r²SCAN50 predicts that AlIrMnTa (F-43m) (under uniaxial strain of +1.5% in the [111] direction, other dimensions fixed) has a computed energy band gap of 3.5 eV.
HSE gives cubic spinel zinc gallate (at the r²SCAN equilibrium geometry) a computed energy band gap of 4.4 eV.
HISS gives Ti₆O (P-31m) (-2% axial strain in the [11-20] direction) a computed energy band gap of 0.0 eV.
r²SCAN0+SOC predicts that SnBi₂CaO₆ (R3) has a computed energy band gap of 4.6 eV.